Computed values

compound, space group, case, functional, calculated band gap [eV]
ZnMgSSe, No. 10, at 9 gigapascals, r2SCAN meta-GGA, 0.00
Th2CaN3F, No. 166, -, HSE06 hybrid DFT, 2.34